CaMgRh (Pnma); r2SCAN meta-GGA; hull distance: 8 meV/atom; crystal binding energy relative to isolated atoms: 3.48 eV/atom; density of states at the Fermi level: 0.37 per eV per atom; band value of the electronic specific heat coefficient: 2.64 mJ/(mol K²); density: 4.41 g/cm³